First-principles data

formula, space group, system, theory, result
Cu2BeSiTe4, "I-4, no. 82", -, "an independent-particle absorption spectrum (r2SCAN, shifted to HSE06's gap)", theoretical height of the onset of absorption above the band gap 0.46 eV; birefringence at 589 nm 0.021; refractive index at 589 nm 3.92
LuZnAsO, "R-3m, no. 166", -, HSE06 hybrid DFT, theoretical band gap 1.10 eV
orthoferrite SmFeO3, -, evaluated at temperature T = 600 K, r2SCAN+U, cubic forces at classical thermal displacements percent of harmonic 20; four phonon percent of heat carrying phonons scattering 11; tunnelling percent of conductivity 20
Ni2AuAl, "Pmmn, no. 59", -, r2SCAN meta-GGA, resistivity times mean free path along worst axis 14.7 ×10⁻¹⁶ Ω m²
LaNi2Si2, "I4/mmm, no. 139", "(101) surface plane, top layer Si, then Ni", r2SCAN meta-GGA, work function 4.56 eV
ordered Cd0.5Zn0.5GeAs2, "I-4, no. 82", evaluated at temperature T = 300 K, r2SCAN meta-GGA, median free path (heat carriers) 230 nm; median speed (heat carriers) 2.3 km/s; median lifetime (heat carriers) 96 ps
Ta5Ru4Rh, P4/mmm, -, r2SCAN meta-GGA, states at the Fermi level per eV per atom of its element (Ta 5d) 0.79; states at the Fermi level per eV per atom of its element (Ru 4d) 0.61; states at the Fermi level per eV per atom of its element (Rh 4d) 0.43
Y4Ru3Au, "P4/mmm, no. 123", "neutral Ru vacancy, 1c site (0.5, 0.5, 0), under Ru-rich conditions", r2SCAN meta-GGA, unrelaxed formation energy 0.58 eV; change of net moment 0.0 μB